| formula | space group | method | result |
|---|---|---|---|
| MoReS3Se | P-6m2 | PBE+D3(BJ) | conventional cell volume (12 atoms) 210.6 Å³ |
| NaCl-type tin monosulfide | - | PBEsol | cell volume 189.5 Å³; number of formula units Z 4 |
| Ni2Ga2Ge | P-3m1 | r2SCAN | conventional cell volume (Z = 1) 68.38 Å³ |
| AgCdCuGeS2Te2 | C2 | r2SCAN | unit cell volume 408.7 Å³; number of formula units Z 2 |
| Al2Ir | I41/amd | r2SCAN | unit-cell volume 186.3 Å³; number of formula units Z 4 |
| HfNb2Mo3 intermetallic | Amm2 | PET-MAD-S 1.6 (machine-learned potential) | volume of the conventional unit cell 207.4 Å³; number of atoms in the cell 12 |
| Tm4Zr3O12 | P-1 | r2SCAN | unit cell volume 242.4 Å³; number of formula units Z 1; volume per atom 12.76 Å³ |
| matlockite-type lead fluorobromide | - | HSE06+D3 | unit cell volume (6 atoms) 129.4 Å³ |
| Cd2ZnSe3 | P31m | r2SCAN | unit-cell volume 320.2 Å³; number of atoms in the cell 12; volume per atom 26.68 Å³ |
| Y2MgPd2 | P4/mbm | r2SCAN | unit cell volume 222.5 Å³; number of atoms in the cell 10; volume per atom 22.25 Å³ |
| AuLiGa intermetallic | F-43m | PET-MAD-S 1.6 (machine-learned potential) | cell volume V (Z = 4) 221.8 Å³; volume per atom 18.49 Å³ |
| AgFPbTe | P4/nmm | HSE06 | conventional cell volume 182.0 Å³; number of atoms in the cell 8; volume per atom 22.75 Å³ |
| CaFHO | Pmn21 | PET-OMAD-S (machine-learned potential) | cell volume 95.22 Å³; number of formula units Z 2 |
| Li2CO3 | C2/m | PET-MAD-S 1.6+D3(BJ) (machine-learned potential) | unit cell volume 207.5 Å³; number of atoms in the cell 24 |
| strontium copper nitride SrCuN | Pnma | r2SCAN+rVV10 | unit-cell volume 630.4 Å³; number of formula units Z 12 |
| Zn4SnS5 | I4/mmm | LDA | cell volume V (20 atoms) 338.1 Å³ |
| fluorite-type PtGa2 | Fm-3m | PET-OMat-S (machine-learned potential) | unit cell volume (Z = 4) 218.2 Å³; volume per atom 18.18 Å³ |
| yttrium telluride Y8Te3 | R-3m | PBEsol | cell volume (hexagonal axes, 33 atoms) 1008 Å³ |
| Nb3Pd2Al3 | P-62m | r2SCAN | unit cell volume (Z = 1) 134.9 Å³; volume per atom 16.87 Å³ |
| bismuth selenochloride | P21/m | r2SCAN+D3(BJ) | unit cell volume 180.4 Å³; number of atoms in the cell 6 |
| Ni2O8Te3 | C2/c | r2SCAN+U+rVV10 | unit cell volume 722.8 Å³; number of atoms in the cell 52; volume per atom 13.90 Å³ |
| beryllium titanium nitride Be6Ti5N9 | R-3m | r2SCAN | cell volume V (hexagonal axes, Z = 3) 490.8 Å³ |
| KTlAl2Te4 | I-4 | r2SCAN | volume of the unit cell (16 atoms) 571.4 Å³; volume per atom 35.71 Å³ |
| ordered In0.5Ga0.5N | R3m | r2SCAN | conventional cell volume (hexagonal axes) 162.1 Å³; number of atoms in the cell 12 |